Simulation summary

Pd4Si (space group #65) was studied in DFT-PBEsol, where its unit cell volume (Z = 2) equals 148.6 Å³.
MgCdHg4Zn2Te8 (space group #8) was studied in DFT-PBEsol, where its unit cell volume (32 atoms) equals 1048 Å³.
Within DFT-r2SCAN, La2Ni3AgGe4 (space group #115) is found to have a unit cell volume of 179.5 Å³ and a number of atoms in the cell of 10.
Hf4RhN2 (space group Cmcm) was studied in DFT-r2SCAN, where its unit cell volume (Z = 4) equals 418.9 Å³ and its volume per atom equals 14.96 Å³.
AgGaBr4 (space group #112) was studied in HSE06+D3, where its unit cell volume equals 380.4 Å³ and its number of atoms in the cell equals 12.
Sn4C3Ge (space group #156) was studied in DFT (LDA), where its unit cell volume (Z = 1) equals 141.7 Å³.
NaAgPbSnCl6 (space group #146) was studied in r2SCAN+SOC, where its unit cell volume (hexagonal axes, 30 atoms) equals 851.7 Å³.
Within PET-OMat-S (machine-learned potential), Ti2SiO6 (space group C2) is found to have a unit cell volume of 325.1 Å³ and a number of atoms in the cell of 18.
ZnAl2SeTe3 (space group #1) was studied in MACE-MPA-0 (machine-learned potential), where its unit cell volume equals 211.2 Å³ and its number of atoms in the cell equals 7.
PbMnF6 (space group #166) was studied in r2SCAN+U, where its unit cell volume (hexagonal axes) equals 305.0 Å³, its number of atoms in the cell equals 24 and its volume per atom equals 12.71 Å³.
ScAl2B3N6 (space group #38) was studied in PBE+D3(BJ), where its unit cell volume equals 222.7 Å³ and its number of formula units Z equals 2.
KHgPd2F8 (space group P-1) was studied in DFT-r2SCAN, where its unit cell volume (12 atoms) equals 183.7 Å³.
La2NiSn (space group #160) was studied in DFT-PBEsol, where its unit cell volume (hexagonal axes) equals 286.9 Å³ and its number of formula units Z equals 3.
Within PET-OMat-S (machine-learned potential), TiCu4 (space group I4/m) is found to have a unit cell volume of 126.5 Å³, a number of formula units Z of 2 and a volume per atom of 12.65 Å³.
HfGeTiO6 (space group Imm2) was studied in MACE-MPA-0 (machine-learned potential), where its unit cell volume equals 177.0 Å³ and its number of atoms in the cell equals 18.
LaMn2Ga2 (space group #139) was studied in DFT (LDA) (remark: not the ground state), where its unit cell volume equals 175.1 Å³ and its number of atoms in the cell equals 10.